Simulation summary

MgV2O4 in P1; r2SCAN+U shifted to the HSE06 gap; refractive index at long wavelengths 2.07; electronic permittivity 4.28; refractive index at 589 nm 2.17; birefringence at long wavelengths 0.065; birefringence at 589 nm 0.102; onset of direct absorption at 1 per μm 2.73 eV
C24H32CdN4O14S2 in P-1; r2SCAN+rVV10; energy above hull 166 meV/atom; cohesive energy 4.72 eV/atom; density 1.76 g/cm³